Q: What does PBEsol+DMFT give for Co₄PtCu in P6̄, hexagonal?
A: The calculated band gap is 0.00 eV.

Q: What does HSE03 give for the (001) Nb₂Co₇ surface in C2/m, monoclinic (film thickness 11.7 Å)?
A: The calculated band gap is 0.00 eV.

Q: What does HSE06 give for SnTc(PO₄)₂ in C2/m, monoclinic?
A: The calculated band gap is 3.08 eV.

Task: estimate the PBEsol+DMFT result for the (0001) Co₄Cu surface in R3̄m, rhombohedral (film thickness 10.1 Å).
Answer: calculated band gap 0.00 eV

Q: What does PBEsol give for InBi2O4Br in P4/mmm?
A: The calculated band gap is 1.35 eV.

Q: What does HSE06 give for La2GeBr2 in R-3m?
A: The calculated band gap is 0.73 eV.

Task: estimate the HSE06 result for YScCF₂ in P3m1, trigonal.
Answer: calculated band gap 1.98 eV

Q: What does HSE06 give for Ag₃UI₂Cl₆ in C2/m, monoclinic?
A: The calculated band gap is 1.87 eV.

Q: What does PBEsol give for LaCuAlSi2 in I4mm (on the lattice of LaPtAlSi2)?
A: The calculated band gap is 0.00 eV.

Q: What does r2SCAN give for Y₃Ge₅ in Fdd2, orthorhombic?
A: The calculated band gap is 0.00 eV.

Q: What does HSE06 give for La4CuMn3P3O4Te in P4/nmm?
A: The calculated band gap is 0.85 eV.

Task: estimate the HSE06 result for Li₂AgTaSeS₃ in Cm, monoclinic (Cm ordered phase, 100% dissimilar pairs).
Answer: calculated band gap 3.15 eV

Task: estimate the HSE06 result for CoCrTe2 in P21/c.
Answer: calculated band gap 0.22 eV

In experiments on unstrained VO2 (phase not stated), the band gap is 0.6 eV (approximate value).
Q: What does PBEsol+U give for rutile vanadium dioxide in P4₂/mnm, tetragonal ([001], [100] shear strain component = +1.5%) (remark: doubtful: the run may have ended in a false, metastable or unconverged electronic or spin state)?
A: The calculated band gap is 0.00 eV.

Q: What does HSE06 give for SrCdO₂ in R3̄m, rhombohedral?
A: The calculated band gap is 3.16 eV.

Task: estimate the PBEsol+DMFT result for TiCo3B2 in P6/mmm.
Answer: calculated band gap 0.00 eV

Q: What does HSE06 give for the (112̄0) KCdSbCl₆ surface in P312, trigonal (film thickness 3.4 Å)?
A: The calculated band gap is 3.24 eV.

Task: estimate the HSE06 result for MgBe₂Cl₆ in Fdd2, orthorhombic.
Answer: calculated band gap 7.35 eV

Q: What does HSE06 give for Zn₃Ga₄P₆ in C222, orthorhombic?
A: The calculated band gap is 0.69 eV.

Q: What does r2SCAN give for K₂TlAsCl₆ in R3, rhombohedral (+1.6% equibiaxial strain in (112̄0), other strain components zero)?
A: The calculated band gap is 2.60 eV.

Task: estimate the r2SCAN+SOC result for TaNbSi₃C₅ in P3m1, trigonal (at 1.5 GPa).
Answer: calculated band gap 0.00 eV

In the lab, RbGaGeS4 (orthorhombic) shows a band gap of 3.26 eV.
Q: What does r2SCAN+rVV10 give for RbGaGeS4 in P21?
A: The calculated band gap is 2.93 eV.

Task: estimate the r2SCAN+D3(BJ) result for C₂F₆Br₅SeTa in Cmc2₁, orthorhombic.
Answer: calculated band gap 2.44 eV

Task: estimate the r2SCAN+U result for Mn₂Nb₂O₇ in C2/m, monoclinic.
Answer: calculated band gap 2.64 eV

Q: What does HSE06 give for PtTi₆N₄ in Cmcm, orthorhombic?
A: The calculated band gap is 0.00 eV.

As measured, Na2ZnSn2S6 (Fdd2) has a band gap of 2.71 eV (orthorhombic).
Q: What does r2SCANh give for Na2ZnSn2S6 in Fdd2?
A: The calculated band gap is 2.86 eV.

Q: What does r2SCAN-L give for Ti₂PtSe₆ in C2/m, monoclinic (at 3 GPa)?
A: The calculated band gap is 0.00 eV.

Task: estimate the HSE06 result for PrAs2 in P21/c (remark: 4f levels left out).
Answer: calculated band gap 0.29 eV

Q: What does mBEEF give for potassium hexabromoosmate in C2/m, monoclinic (remark: doubtful: the gap is so narrow that the bands may be crossed or inverted)?
A: The calculated band gap is 0.09 eV.

Task: estimate the HSE06 result for Co₂PdSi₂ in P4/mbm, tetragonal.
Answer: calculated band gap 0.00 eV

Q: What does r2SCAN give for pyrochlore iridate Eu₂Ir₂O₇?
A: The calculated band gap is 0.00 eV.

Measurements on unstrained SiC (6H, P63mc) find a band gap of 3.0 eV (300 K, indirect).
Task: estimate the HSE06 result for moissanite-6H (silicon carbide) (+2.4% equibiaxial strain in (0001), other strain components zero).
Answer: calculated band gap 2.84 eV